First-principles data

formula & symmetry & system & functional & lowest energy to swap two atoms with a machine-learned force field (MLFF-optimized cells, not reoptimized by DFT) [eV] & ΔE of the lowest-energy other atomic arrangement vs. the reference crystal by machine-learning force field (minimal cells, or any cell if clearly more stable than the reference, MLFF-relaxed and not DFT-relaxed) [meV atom⁻¹] \\
\hline
Al2PdPt4Y & I4/mmm & pair: Pd Pt & a learned potential & 0.17 & 19 \\